ordered Cd$_{0.5}$Zn$_{0.5}$Se in #160 / r²SCAN+rVV10 / bulk over shear modulus 2.95 / longitudinal sound speed 3.95 km/s / transverse sound speed 1.91 km/s / mean sound speed 2.14 km/s / Debye temperature 217 K / minimum lattice thermal conductivity 0.50 W/(m K)
ScPdAuGa in #216 / DFT (r2SCAN) (remark: metallic, and in good metals electrons carry most of the heat) / bulk over shear modulus 10.0 / longitudinal sound speed 3.77 km/s / transverse sound speed 1.12 km/s / mean sound speed 1.28 km/s / Debye temperature 148 K / minimum lattice thermal conductivity 0.51 W/(m K)
Sr$_{2}$Ga$_{2}$S$_{5}$ in #61 / DFT (r2SCAN) / bulk over shear modulus 1.75 / longitudinal sound speed 4.57 km/s / transverse sound speed 2.60 km/s / mean sound speed 2.89 km/s / Debye temperature 300 K / minimum lattice thermal conductivity 0.66 W/(m K)
Ba$_{6}$IrN in #12 / r²SCAN+rVV10 (remark: metallic, and in good metals electrons carry most of the heat) / bulk over shear modulus 1.79 / longitudinal sound speed 2.30 km/s / transverse sound speed 1.30 km/s / mean sound speed 1.45 km/s / Debye temperature 122 K / minimum lattice thermal conductivity 0.22 W/(m K)
Zr$_{3}$Co$_{2}$RhGa$_{3}$ in #189 / DFT (r2SCAN) (remark: metallic, and in good metals electrons carry most of the heat) / bulk over shear modulus 2.26 / longitudinal sound speed 5.41 km/s / transverse sound speed 2.85 km/s / mean sound speed 3.19 km/s / Debye temperature 377 K / minimum lattice thermal conductivity 0.97 W/(m K)
Ag$_{3}$ZnAl$_{4}$ in #31 / DFT (r2SCAN) (remark: metallic, and in good metals electrons carry most of the heat) / bulk over shear modulus 3.10 / longitudinal sound speed 4.64 km/s / transverse sound speed 2.20 km/s / mean sound speed 2.48 km/s / Debye temperature 292 K / minimum lattice thermal conductivity 0.79 W/(m K)
Tl$_{2}$Ba$_{2}$O$_{5}$ in #62 / DFT (r2SCAN) / bulk over shear modulus 2.68 / longitudinal sound speed 3.93 km/s / transverse sound speed 1.96 km/s / mean sound speed 2.20 km/s / Debye temperature 248 K / minimum lattice thermal conductivity 0.63 W/(m K)
MgHfPt$_{6}$ in #123 / DFT (r2SCAN) (remark: metallic, and in good metals electrons carry most of the heat) / bulk over shear modulus 2.30 / longitudinal sound speed 4.42 km/s / transverse sound speed 2.32 km/s / mean sound speed 2.59 km/s / Debye temperature 309 K / minimum lattice thermal conductivity 0.81 W/(m K)
Na$_{6}$MnSe$_{4}$ in #186 / r²SCAN+rVV10 / bulk over shear modulus 2.46 / longitudinal sound speed 3.78 km/s / transverse sound speed 1.94 km/s / mean sound speed 2.17 km/s / Debye temperature 223 K / minimum lattice thermal conductivity 0.51 W/(m K)
Cs$_{2}$Pt$_{3}$Se$_{4}$ in #69 / r²SCAN+rVV10 / bulk over shear modulus 2.62 / longitudinal sound speed 2.36 km/s / transverse sound speed 1.18 km/s / mean sound speed 1.33 km/s / Debye temperature 130 K / minimum lattice thermal conductivity 0.28 W/(m K)
Ca$_{3}$Zn$_{4}$Ga$_{4}$ in #71 / DFT (r2SCAN) (remark: metallic, and in good metals electrons carry most of the heat) / bulk over shear modulus 1.79 / longitudinal sound speed 4.36 km/s / transverse sound speed 2.46 km/s / mean sound speed 2.74 km/s / Debye temperature 298 K / minimum lattice thermal conductivity 0.69 W/(m K)
La$_{2}$Ir$_{4}$AuGe$_{3}$ in #115 / DFT (r2SCAN) (remark: metallic, and in good metals electrons carry most of the heat) / bulk over shear modulus 3.81 / longitudinal sound speed 4.13 km/s / transverse sound speed 1.82 km/s / mean sound speed 2.05 km/s / Debye temperature 229 K / minimum lattice thermal conductivity 0.60 W/(m K)
CuCrZrS$_{4}$ in #10 / DFT (r2SCAN) / bulk over shear modulus 2.26 / longitudinal sound speed 5.18 km/s / transverse sound speed 2.73 km/s / mean sound speed 3.05 km/s / Debye temperature 345 K / minimum lattice thermal conductivity 0.85 W/(m K)
Sc$_{2}$NiIr$_{3}$Si$_{4}$ in #115 / DFT (r2SCAN) (remark: metallic, and in good metals electrons carry most of the heat) / bulk over shear modulus 3.26 / longitudinal sound speed 5.40 km/s / transverse sound speed 2.52 km/s / mean sound speed 2.84 km/s / Debye temperature 340 K / minimum lattice thermal conductivity 0.94 W/(m K)
LaAu3F12 in R-3c / DFT (r2SCAN) / bulk over shear modulus 3.20 / longitudinal sound speed 2.81 km/s / transverse sound speed 1.32 km/s / mean sound speed 1.49 km/s / Debye temperature 173 K / minimum lattice thermal conductivity 0.47 W/(m K)
niobium-germanium (Nb$_{3}$Ge) in #86 / DFT (r2SCAN) (remark: metallic, and in good metals electrons carry most of the heat) / bulk over shear modulus 2.67 / longitudinal sound speed 5.77 km/s / transverse sound speed 2.88 km/s / mean sound speed 3.24 km/s / Debye temperature 371 K / minimum lattice thermal conductivity 0.95 W/(m K) [measured: Nb3Ge (Pm-3n): longitudinal speed of sound = 5.78 km/s (300 K), transverse speed of sound = 2.9 km/s (300 K); Nb3Ge (amorphous): Debye temperature = 222 K (calorimetric, 0 K limit, low-temperature heat capacity)]
Y4PtIn3 in P4/mmm / DFT (r2SCAN) (remark: metallic, and in good metals electrons carry most of the heat) / bulk over shear modulus 2.55 / longitudinal sound speed 3.81 km/s / transverse sound speed 1.93 km/s / mean sound speed 2.17 km/s / Debye temperature 220 K / minimum lattice thermal conductivity 0.50 W/(m K)
ScPt4In3 in I4/mmm / DFT (r2SCAN) (remark: metallic, and in good metals electrons carry most of the heat) / bulk over shear modulus 6.21 / longitudinal sound speed 3.73 km/s / transverse sound speed 1.36 km/s / mean sound speed 1.54 km/s / Debye temperature 177 K / minimum lattice thermal conductivity 0.53 W/(m K)
Sr$_{4}$Mg$_{3}$Zn$_{2}$ in #12 / DFT (r2SCAN) (remark: metallic, and in good metals electrons carry most of the heat) / bulk over shear modulus 1.74 / longitudinal sound speed 3.49 km/s / transverse sound speed 1.99 km/s / mean sound speed 2.21 km/s / Debye temperature 205 K / minimum lattice thermal conductivity 0.40 W/(m K)
Pt5Ga3 in Cmmm / DFT (r2SCAN) (remark: metallic, and in good metals electrons carry most of the heat) / bulk over shear modulus 4.08 / longitudinal sound speed 4.12 km/s / transverse sound speed 1.77 km/s / mean sound speed 2.00 km/s / Debye temperature 243 K / minimum lattice thermal conductivity 0.71 W/(m K)
Sr$_{3}$Rh$_{7}$Zn$_{2}$ in #166 / DFT (r2SCAN) (remark: metallic, and in good metals electrons carry most of the heat) / bulk over shear modulus 2.63 / longitudinal sound speed 4.69 km/s / transverse sound speed 2.35 km/s / mean sound speed 2.64 km/s / Debye temperature 300 K / minimum lattice thermal conductivity 0.76 W/(m K)
ZrCo$_{2}$Ga$_{3}$ in #191 / DFT (r2SCAN) (remark: metallic, and in good metals electrons carry most of the heat) / bulk over shear modulus 1.66 / longitudinal sound speed 5.78 km/s / transverse sound speed 3.34 km/s / mean sound speed 3.71 km/s / Debye temperature 455 K / minimum lattice thermal conductivity 1.2 W/(m K)
Ca$_{2}$MgAu$_{3}$Al$_{4}$ in #115 / DFT (r2SCAN) (remark: metallic, and in good metals electrons carry most of the heat) / bulk over shear modulus 3.23 / longitudinal sound speed 4.09 km/s / transverse sound speed 1.92 km/s / mean sound speed 2.16 km/s / Debye temperature 235 K / minimum lattice thermal conductivity 0.59 W/(m K)
YSc4Al2 in R-3m / DFT (r2SCAN) (remark: metallic, and in good metals electrons carry most of the heat) / bulk over shear modulus 1.63 / longitudinal sound speed 5.94 km/s / transverse sound speed 3.45 km/s / mean sound speed 3.83 km/s / Debye temperature 402 K / minimum lattice thermal conductivity 0.89 W/(m K)
Zr$_{2}$N$_{2}$Te in #164 / DFT (r2SCAN) (remark: metallic, and in good metals electrons carry most of the heat) / bulk over shear modulus 1.94 / longitudinal sound speed 5.94 km/s / transverse sound speed 3.28 km/s / mean sound speed 3.66 km/s / Debye temperature 426 K / minimum lattice thermal conductivity 1.1 W/(m K)
Nb$_{7}$Mo in #123 / DFT (r2SCAN) (remark: metallic, and in good metals electrons carry most of the heat) / bulk over shear modulus 6.06 / longitudinal sound speed 5.08 km/s / transverse sound speed 1.87 km/s / mean sound speed 2.12 km/s / Debye temperature 243 K / minimum lattice thermal conductivity 0.72 W/(m K)
CaLaMnNbO6 in Pc / r²SCAN+U / bulk over shear modulus 2.88 / longitudinal sound speed 5.15 km/s / transverse sound speed 2.51 km/s / mean sound speed 2.82 km/s / Debye temperature 350 K / minimum lattice thermal conductivity 0.98 W/(m K)
MoFe$_{6}$Al$_{5}$ in #71 / DFT (r2SCAN) (remark: metallic, and in good metals electrons carry most of the heat) / bulk over shear modulus 1.70 / longitudinal sound speed 5.94 km/s / transverse sound speed 3.41 km/s / mean sound speed 3.79 km/s / Debye temperature 484 K / minimum lattice thermal conductivity 1.3 W/(m K)
La$_{2}$PdSi$_{3}$ in #69 / DFT (r2SCAN) (remark: metallic, and in good metals electrons carry most of the heat) / bulk over shear modulus 1.62 / longitudinal sound speed 5.45 km/s / transverse sound speed 3.17 km/s / mean sound speed 3.52 km/s / Debye temperature 374 K / minimum lattice thermal conductivity 0.83 W/(m K)
niobium pentachloride (NbCl$_{5}$) in #14 / r²SCAN+rVV10 / bulk over shear modulus 1.62 / longitudinal sound speed 2.81 km/s / transverse sound speed 1.63 km/s / mean sound speed 1.81 km/s / Debye temperature 182 K / minimum lattice thermal conductivity 0.38 W/(m K)
Sr$_{2}$Rh$_{4}$AgSb$_{3}$ in #115 / DFT (r2SCAN) (remark: metallic, and in good metals electrons carry most of the heat) / bulk over shear modulus 3.88 / longitudinal sound speed 4.15 km/s / transverse sound speed 1.82 km/s / mean sound speed 2.05 km/s / Debye temperature 219 K / minimum lattice thermal conductivity 0.56 W/(m K)
Sr3O2(AsO4) in Cmc21 / DFT (r2SCAN) / bulk over shear modulus 2.23 / longitudinal sound speed 4.79 km/s / transverse sound speed 2.54 km/s / mean sound speed 2.84 km/s / Debye temperature 331 K / minimum lattice thermal conductivity 0.84 W/(m K)